DFT results

When Zr$_{5}$Co [P4/mmm] is calculated with PBEsol+DMFT, the Sommerfeld coefficient γ is 18.744 mJ/(mol K²). We ran r2SCAN on Mo3Rh [Pm-3n] and found that its lowest q = 0 optical phonon frequency ν$_{opt}$ (minus sign if imaginary) is 99.61 cm^-1, its mean linear thermal expansivity at 300 K is 7.511 10⁻⁶/K, its Grüneisen parameter at 300 K is 2.362, its isobaric heat capacity at 300 K is 99.60 J/(mol K) and its absolute entropy at 298.15 K is 141.52 J/(mol K). When La$_{6}$RhSe$_{5}$ [C2/m] is calculated with r2SCAN+rVV10, the E$_{hull}$ is 16 meV per atom, the cohesive energy of the solid is 5.73 eV atom⁻¹, the DOS at E$_{F}$ is 0.65 per eV per atom, the bare linear specific-heat coefficient γ$_{b}$ is 18.5 mJ/(mol K²) and the density is 6.57 g/cm³. We ran r2SCAN on amorphous W72Y15N13 (remark: a learned potential made the glass; the alloy has partly unmixed) and found that its S$_{vib}$(300 K) is 4.16 k_B per atom and its zero-point energy is 33.6 meV per atom. When Ba$_{4}$Sr$_{2}$Au [C2/m] is calculated with r2SCAN, the E$_{hull}$ is 0.0 meV per atom, the cohesive energy of the solid is 2.43 eV atom⁻¹, the DOS at E$_{F}$ is 0.65 per eV per atom, the bare linear specific-heat coefficient γ$_{b}$ is 10.78 mJ/(mol K²), the density is 3.86 g/cm³ and the E$_{form}$ (SOC) is -0.267 eV atom⁻¹. When Ge2SbS3 [P21/m] is calculated with r2SCAN+rVV10, the E$_{hull}$ is 120 meV per atom, the cohesive energy of the solid is 3.54 eV atom⁻¹, the DOS at E$_{F}$ is 0.21 per eV per atom, the bare linear specific-heat coefficient γ$_{b}$ is 3.00 mJ/(mol K²), the density is 4.27 g/cm³ and the E$_{form}$ (SOC) is -0.177 eV atom⁻¹. We ran r2SCAN on Ca$_{2}$Zn$_{4}$Ga$_{3}$Ge [P$\bar{4}$m2] and found that its E$_{hull}$ is 48 meV per atom, its cohesive energy of the solid is 2.62 eV atom⁻¹, its DOS at E$_{F}$ is 0.32 per eV per atom, its bare linear specific-heat coefficient γ$_{b}$ is 7.6 mJ/(mol K²) and its density is 5.47 g/cm³. We ran r2SCAN+rVV10 on Hg$_{2}$Ge$_{2}$As$_{3}$P [C2] and found that its vibrational entropy S$_{vib}$ at T = 50 K is 60.8 J/(mol K), its vibrational entropy S$_{vib}$ at T = 100 K is 129.6 J/(mol K), its vibrational entropy S$_{vib}$ at T = 200 K is 234.4 J/(mol K), its vibrational entropy S$_{vib}$ at T = 298 K is 306.4 J/(mol K), its vibrational entropy S$_{vib}$ at T = 600 K is 440.8 J/(mol K) and its vibrational entropy S$_{vib}$ at T = 1000 K is 541.6 J/(mol K). When B2 YZn [Pm$\bar{3}$m] is calculated with PET-OMAD-S (machine-learned potential), the mean linear thermal expansivity at 300 K is 13.26 10⁻⁶/K, the Grüneisen parameter at 300 K is 1.275, the isobaric heat capacity at 300 K is 49.36 J/(mol K) and the absolute entropy at 298.15 K is 84.90 J/(mol K). We ran PBEsol+DMFT on V3WCN2 [Imm2] (+2.4% biaxial strain in the (010) plane) and found that its Sommerfeld coefficient γ is 15.603 mJ/(mol K²). When Cu$_{2}$HgSnSe$_{2}$S$_{2}$ [C2] is calculated with r2SCAN, the Cv (T = 50 K) is 77.6 J/(mol K), the Cv (T = 100 K) is 133.6 J/(mol K), the Cv (T = 200 K) is 176.0 J/(mol K), the Cv (T = 298 K) is 188.0 J/(mol K), the Cv (T = 600 K) is 196.8 J/(mol K) and the Cv (T = 1000 K) is 198.4 J/(mol K). When the VPd$_{5}$Au$_{2}$ (100) surface [I4/mmm] (d$_{slab}$ = 3.9 Å) is calculated with PBEsol+DMFT, the Sommerfeld coefficient γ is 38.016 mJ/(mol K²).